Q: What does r²SCAN, for one domain at 0 K give for orthorhombic SrCa3Sb2O (Imm2)?
A: The size of the longitudinal piezoelectric coefficient d along c is 25.6 pC/N.